Computed values

K3AcPu2S6 (space group C2/m); r2SCAN+rVV10 shifted to the HSE06 gap; long-wavelength index of refraction: 2.10; electronic part of the relative permittivity (ε_el): 4.40; real part of the complex refractive index at 589 nm: 2.19; zero-frequency electronic birefringence Δn(0): 0.172; Δn at 589 nm: 0.235; direct optical absorption onset E_onset at 1 μm⁻¹: 2.72 eV
Mn2Ba2S5 (space group C2/m, No. 12); r2SCAN shifted to the HSE06 gap; long-wavelength index of refraction: 3.10; electronic part of the relative permittivity (ε_el): 9.59; real part of the complex refractive index at 589 nm: 2.65; zero-frequency electronic birefringence Δn(0): 1.046; Δn at 589 nm: 0.261; direct optical absorption onset E_onset at 1 μm⁻¹: 0.83 eV
Mn5O8 (space group C2/m, No. 12); r2SCAN+U shifted to the HSE06 gap; long-wavelength index of refraction: 2.47; electronic part of the relative permittivity (ε_el): 6.08; real part of the complex refractive index at 589 nm: 2.69; zero-frequency electronic birefringence Δn(0): 0.173; Δn at 589 nm: 0.298; direct optical absorption onset E_onset at 1 μm⁻¹: 2.48 eV
Np3CaK4O12 (space group Im-3m, No. 229); r2SCAN shifted to the HSE06 gap; long-wavelength index of refraction: 1.99; electronic part of the relative permittivity (ε_el): 3.95; real part of the complex refractive index at 589 nm: 2.04; Abbe number: 24; direct optical absorption onset E_onset at 1 μm⁻¹: 4.39 eV; calculated absorption threshold measured from the band-gap energy: 0.73 eV